Within DFT-HSE06, Y₁₁AgNb₃IO₂₈ [P2, no. 3] is found to have a computed E_gap with SO coupling of 2.95 eV, a ρ_calc of 5.48 g cm⁻³ and a signed distance to the hull of all other phases (positive above) of 32 meV/atom.
Within DFT-HSE06, LiMgPtSb [F-43m] is found to have a computed E_gap with SO coupling of 0.00 eV.
Within DFT-r2SCAN, Y₄Ga₃Sn [Imm2, no. 44] is found to have a computed E_gap with SO coupling of 0.00 eV.
Sr₄InBi [Pmmn, no. 59] was studied in DFT-HSE06, where its computed E_gap with SO coupling equals 0.00 eV.
Within r2SCANh, In2Ga13RhO24 [P-1] is found to have a computed E_gap with SO coupling of 2.50 eV, a ρ_calc of 6.18 g cm⁻³ and a signed distance to the hull of all other phases (positive above) of 10 meV/atom.
Sc2SbAs [P63/mmc] was studied in DFT-HSE06, where its computed E_gap with SO coupling equals 0.00 eV.
A disordered solid solution of ZnSeS (S fraction 0.891) [F4̄3m, no. 216] was studied in DFT-HSE06, where its computed E_gap with SO coupling equals 3.18 eV, its computed band-gap bowing equals 0.50 eV and its band gap bowing with SOC equals 0.59 eV.
Within DFT-r2SCAN, AgNiSnS₄ [Imma, no. 74] is found to have a computed E_gap with SO coupling of 0.00 eV.
CaMg₂Pd₄Sn [R3̄m, no. 166] was studied in DFT-r2SCAN, where its computed E_gap with SO coupling equals 0.00 eV.
Pd6GaSb [P4/mmm] was studied in DFT-HSE06, where its computed E_gap with SO coupling equals 0.00 eV.
Y8BiSb3Te4 [R-3m] was studied in r2SCAN+rVV10, where its computed E_gap with SO coupling equals 0.00 eV.
Within DFT-r2SCAN, La2IrCu3 [Fmmm] is found to have a computed E_gap with SO coupling of 0.00 eV.
Within DFT-HSE06, ScInTe₂ [R3̄m, no. 166] is found to have a computed E_gap with SO coupling of 0.00 eV.
Within r2SCAN+rVV10, Sr₄InBi₈ [Pmm2, no. 25] is found to have a computed E_gap with SO coupling of 0.00 eV.
Within DFT-HSE06, Sn₅Se₆ [C2/m, no. 12] is found to have a computed E_gap with SO coupling of 0.00 eV.
A disordered solid solution of BaSi₀.₁₂₅Ge₀.₈₇₅O₃ [P2₁2₁2₁, no. 19] was studied in DFT-HSE06, where its computed E_gap with SO coupling equals 5.51 eV, its computed smallest direct gap equals 5.70 eV and its computed band-gap bowing equals 0.86 eV.
Within r2SCAN+rVV10, MnAu₃Te₄ [P4̄3m, no. 215] is found to have a computed E_gap with SO coupling of 0.00 eV.
Sr₃Ir₂Sb₃ [Cmcm, no. 63] was studied in r2SCAN+rVV10, where its computed E_gap with SO coupling equals 0.00 eV.
Within r2SCAN+rVV10, Tl₃ScPu₃S₈ [R3̄m, no. 166] is found to have a computed E_gap with SO coupling of 0.00 eV.
Within DFT-HSE06, Cu6GeWS8 [P63mc] is found to have a computed E_gap with SO coupling of 2.04 eV.
Hf5Ge2Si2 [Cmce] was studied in DFT-r2SCAN, where its computed E_gap with SO coupling equals 0.00 eV.
Within DFT-r2SCAN, TiIr4Zn2Ge [P4/mmm] is found to have a computed E_gap with SO coupling of 0.00 eV.
Within DFT-r2SCAN, InAlO₃ [P6₃/mmc, no. 194] (temperature: 300, carriers: holes, doping: 19) is found to have a computed E_gap with SO coupling of 3.04 eV.
Ba3Ru2IrO9 [R-3m] was studied in DFT-r2SCAN, where its computed E_gap with SO coupling equals 0.00 eV.